Crystal  Symmetry  Functional  Photon energy hν at the 1 per micron onset of direct absorption [eV]  Theoretical excess of the optical onset over the energy gap [eV]  Photon energy hν at the 10 per micron onset of direct absorption [eV]  Direct optical absorption coefficient α at λ = 589 nm [per μm]  Ideal PCE at 0.5 μm absorber thickness (direct transitions only) [%]
Br2 Yb1  Pbca  r2SCAN+rVV10 shifted to the HSE06 gap  3.70  0.39  3.82  0.00  0.9
Ca3Ga4O9  Cmm2  r2SCAN shifted to the HSE06 gap  4.62  0.19  5.61  0.00  0.0
K6OBr4  R-3c  r2SCAN+rVV10 shifted to the HSE06 gap  3.19  0.15  6.08  0.00  2.5
F6 Mo1 Na1 Zn1  P3̄1c  r2SCAN+U shifted to the HSE06 gap  5.22  0.99  7.44  0.00  0.0
demicheleite-(Br) (BiSBr)  -  r2SCAN+rVV10 shifted to the HSE06 gap  2.83  0.16  3.34  0.00  6.1
C₁₂H₁₇ClN₂OS  P1̄  r2SCAN+rVV10 shifted to the HSE06 gap  4.51  0.03  4.53  0.00  0.0
Al2 O6 Te1  P321  r2SCAN shifted to the HSE06 gap  5.14  0.07  5.82  0.00  0.0
C₃H₈N₁₀O  P1̄  r2SCAN+rVV10 shifted to the HSE06 gap  5.35  0.09  5.45  0.00  0.0
Ba1 Ca1 O6 Sr1 W1  Cm  r2SCAN shifted to the HSE06 gap  4.81  0.31  4.97  0.00  0.0
I4 Li1 Y1  P2/m  r2SCAN+rVV10 shifted to the HSE06 gap  4.01  0.99  4.23  0.00  1.4
Na1 O5 P1 U1  C2/c  r2SCAN+U shifted to the HSE06 gap  4.50  0.96  6.34  0.00  0.1
Ba1 O6 Se2 Sr1  R3̄  r2SCAN shifted to the HSE06 gap  5.95  0.29  5.99  0.00  0.0